When La2GeSb [Cmcm] is calculated with r2SCAN+rVV10, the imaginary part of the dielectric constant due to interband transitions at 0.5 eV is 18, the imaginary part of the dielectric constant due to interband transitions at 0.75 eV is 17, the imaginary part of the dielectric constant due to interband transitions at 1 eV is 16, the imaginary part of the dielectric constant due to interband transitions at 1.25 eV is 12, the imaginary part of the dielectric constant due to interband transitions at 1.5 eV is 10 and the imaginary part of the dielectric constant due to interband transitions at 2 eV is 13.
When Ca3LaPt8 [R3m] is calculated with DFT (r2SCAN), the imaginary part of the dielectric constant due to interband transitions at 3 eV is 12 and the imaginary part of the dielectric constant due to interband transitions at 5 eV is 6.3.
We ran r2SCAN+rVV10 on Sn4SbTeSe2 [#10] and found that its imaginary part of the dielectric constant due to interband transitions at 3 eV is 16 and its imaginary part of the dielectric constant due to interband transitions at 5 eV is 3.2.
When AuPbSb [#186] is calculated with r2SCAN+rVV10, the imaginary part of the dielectric constant due to interband transitions at 0.5 eV is 30, the imaginary part of the dielectric constant due to interband transitions at 0.75 eV is 20, the imaginary part of the dielectric constant due to interband transitions at 1 eV is 19, the imaginary part of the dielectric constant due to interband transitions at 1.25 eV is 59, the imaginary part of the dielectric constant due to interband transitions at 1.5 eV is 60 and the imaginary part of the dielectric constant due to interband transitions at 2 eV is 31.
We ran DFT (r2SCAN) on ScNi4P2 [#136] and found that its imaginary part of the dielectric constant due to interband transitions at 3 eV is 11 and its imaginary part of the dielectric constant due to interband transitions at 5 eV is 6.8.
When La8Bi4AsTe3 [#166] is calculated with r2SCAN+rVV10, the imaginary part of the dielectric constant due to interband transitions at 3 eV is 10 and the imaginary part of the dielectric constant due to interband transitions at 5 eV is 10.
When ScZr2N3 [#71] is calculated with DFT (r2SCAN), the imaginary part of the dielectric constant due to interband transitions at 0.5 eV is 5.5, the imaginary part of the dielectric constant due to interband transitions at 0.75 eV is 12, the imaginary part of the dielectric constant due to interband transitions at 1 eV is 20, the imaginary part of the dielectric constant due to interband transitions at 1.25 eV is 5.6, the imaginary part of the dielectric constant due to interband transitions at 1.5 eV is 2.5 and the imaginary part of the dielectric constant due to interband transitions at 2 eV is 0.80.
We ran DFT (r2SCAN) on CaYCo4P4 [P4/mmm] and found that its imaginary part of the dielectric constant due to interband transitions at 3 eV is 9.7 and its imaginary part of the dielectric constant due to interband transitions at 5 eV is 9.0.